Calculated properties

According to r2SCAN+rVV10 shifted to the HSE06 gap, BrClTl2 [P4/mmm, #123] has an index of refraction at 589 nm for light polarized perpendicular to the c-axis of 2.27 and a refractive index along the c axis at 589 nm of 2.26.
At the hybrid DFT (HSE06) level, F6HgIn2Mn [Fm-3m, #225] shows a lowest optical phonon frequency at Γ (imaginary shown as negative) of -85.33 cm-1.
At the DFT (r2SCAN) level, Ga5MgZn2 [Immm, #71] shows a zz component of the Mg electric-field-gradient tensor in its principal axis system of 0.65 ×10²¹ V/m², an asymmetry parameter of the electric field gradient at Mg of 0.14, an absolute value of eQV_zz/h at the magnesium nucleus of 3.12 MHz, a highest nuclear quadrupole resonance frequency of magnesium of 0.933 MHz, a zz component of the Zn electric-field-gradient tensor in its principal axis system of -2.82 ×10²¹ V/m² and an asymmetry parameter of the electric field gradient at Zn of 0.75.
At the DFT (r2SCAN) level, Ga5La2Pd5 [Pmmm, #47] shows a formation energy from the elements of -0.81 eV/atom.
According to DFT (r2SCAN), Cs3H18N9Y2 [R-3c, #167] has a hole effective mass in the ab plane of 7.0 m0 and a hole effective mass along the c axis of 3.7 m0.
According to r2SCAN+rVV10, S3SeSn2 [Pm, #6] has an E above hull of 6 meV atom⁻¹, a cohesive energy Ec of 3.64 eV/atom, a density ρ of 4.77 g/cm3 and a ΔEf with SOC of -0.490 eV/atom.
At the r2SCAN and r2SCAN+rVV10 level, AlC4N2H4Br3 [C2/c, #15] shows an electronic dielectric constant of 3.13, an ε_ion of 1.20, a refractive index n of 1.77, a birefringence Δn of 0.105, an electronic zero-frequency reflectivity R(0) of 0.077 and an electronic polarizability of 20.9 Å³ per formula unit.
According to DFT (r2SCAN), the FeSc2Si2 (001) surface [C2/m, #12] (outermost layer Sc, subsurface Si) has a local magnetic moment of the topmost Fe atoms of 2.10 μB.
According to r2SCAN with HSE06 band edges, H substituting for Ge (H(Ge)) in zinc-blende GeSi [F-43m, #216] has a (0/-) defect level above the top of the valence band of 0.53 eV and a (0/-) defect level below the bottom of the conduction band of 0.57 eV.
At the r2SCAN+D3(BJ) level, a 2D slab of GeInTe3 [P-31m, #162] (N = 4 layers) (remark: doubtful) shows a cleaving energy of 0.34 J/m².
According to DFT (r2SCAN), Cr8O21 [P-1, #2] has a net magnetization of 0.00 μB per atom.
At the r2SCAN+rVV10 level, InS3Y [P2_1/m, #11] shows an E above hull of 81 meV atom⁻¹, a cohesive energy Ec of 4.77 eV/atom and a density ρ of 3.65 g/cm3.
According to revM06, Al3BNP3 [Cm, #8] (biaxially strained by +1% in the (010) plane) has a lowest photon energy hν with α ≥ 10 μm⁻¹ of 4.367 eV, an optical reflectance for 589 nm light of 21.08 %, a real refractive index (589 nm) of 2.698, an absorption index k at 589 nm of 0.000, a real refractive index (193 nm) of 3.674 and an absorption index k at 193 nm of 1.803.
According to DFT (r2SCAN), cadmium hexacyanoruthenate(II) [P-31m, #162] (remark: without LO-TO splitting) has an ω_max(Γ) of 2167 cm-1.
At the r2SCAN+U level, MnIn11W12O48 [Cmmm] shows a bulk modulus K of 208 GPa.
According to r2SCAN+U and HSE06, AgMnPO4 [P-1] has an electronic dielectric constant of 3.28, an ε_ion of 9.27, a refractive index n of 1.81, a birefringence Δn of 0.015, an electronic zero-frequency reflectivity R(0) of 0.083 and an electronic polarizability of 8.88 Å³ per formula unit.
At the v2-sregTM level, IrMo [P4/mmm, #123] shows a density of states within about 0.2 eV of the Fermi energy of 0.502 states/eV per atom and an average Fermi velocity of 7.480 10⁵ m/s.
At the DFT (r2SCAN) level, Co2NP2Sr [I4/mmm, #139] shows a partial DOS of Sr 4d states at EF per eV and Sr atom of 0.15, a partial DOS of Co 3d states at EF per eV and Co atom of 0.59, a partial DOS of P 3p states at EF per eV and P atom of 0.18 and a partial DOS of N 2p states at EF per eV and N atom of 0.12.
At the DFT (r2SCAN) level, SrBiBS4 [P21/m] shows a zz component of the Sr electric-field-gradient tensor in its principal axis system of 2.67 ×10²¹ V/m², an asymmetry parameter of the electric field gradient at Sr of 0.42, an absolute value of eQV_zz/h at the strontium nucleus of 19.7 MHz, a highest nuclear quadrupole resonance frequency of strontium of 3.24 MHz, a zz component of the Bi electric-field-gradient tensor in its principal axis system of 25.6 ×10²¹ V/m² and an asymmetry parameter of the electric field gradient at Bi of 0.05.
According to r2SCAN+U, Cu2MnO4 [Fddd] has a saturation magnetization of 0.74 T and a spin polarization at the Fermi level of 100 %.
According to hybrid DFT (HSE06), Pt2AgS3 [P-3m1] has a max. Γ phonon freq. (computed cell) of 367.9 cm-1.
At the r2SCAN with HSE06 band edges level, a Bi self-interstitial (Bi(i)) in sillenite Bi12GeO20 (remark: further charges may be stable) shows a (3+/2+) defect level above the top of the valence band of 2.82 eV and a (3+/2+) defect level below the bottom of the conduction band of 0.80 eV.
At the DFT (r2SCAN) level, a neutral Mg monovacancy (V(Mg)) in GaLaMg [P-62m, #189] (under magnesium-rich conditions) shows a formation energy before relaxation of 1.62 eV.
At the r2SCAN+rVV10 shifted to the HSE06 gap level, C10H6N2O4Se2 [P21/c] shows a calculated blueshift of the absorption onset from the bandgap of 0.01 eV, a photon energy at which the direct absorption coefficient reaches 10 μm⁻¹ of 1.90 eV and a photovoltaic efficiency limit of a 0.5 μm film from direct optical transitions of 23.4 %.
At the r2SCAN+U level, Cs2F10H4Ni [P2_1/c, #14] shows a net magnetization of 0.00 μB per atom.
According to DFT (r2SCAN), magnesium dititanate [Cmc2_1, #36] (remark: signs depend on the cell's orientation) has an electronic term of the EO tensor element r33 of -0.70 pm/V, an electronic term of the EO tensor element r13 of 0.02 pm/V, an electronic term of the EO tensor element r42 of -0.02 pm/V, an electronic term of the EO tensor element r51 of 0.02 pm/V and an electronic term of the EO tensor element r23 of -0.02 pm/V.
At the vdW-DF-cx level, Cu2GaMg [P4/mmm, #123] shows a formation energy from the elements of -0.08 eV/atom.
At the r2SCAN+rVV10 level, LuOBr [R-3m] shows an absolute value of eQV_zz/h at the oxygen nucleus of 1.23 MHz, a highest nuclear quadrupole resonance frequency of oxygen of 0.368 MHz, a zz component of the Br electric-field-gradient tensor in its principal axis system of 5.91 ×10²¹ V/m², an asymmetry parameter of the electric field gradient at Br of 0.00, an absolute value of eQV_zz/h at the bromine nucleus of 44.1 MHz and a highest nuclear quadrupole resonance frequency of bromine of 22.1 MHz.
At the DFT (r2SCAN) level, CuPt2Rh2 [C2/m, #12] shows a bulk modulus K of 253 GPa.
At the PET-OMat-S (machine-learned potential) level, MoNi2Ag [P4/mmm] (remark: without LO-TO splitting) shows an ω_max(Γ) of 240 cm-1.
At the DFT (r2SCAN) level, rhodium diselenide [Pnnm, #58] shows a DOS(EF) of 0.79 per eV per atom.
At the hybrid DFT (HSE06) level, Gd2GaAlO6 [P21/c] shows an ε(0) of 19.0.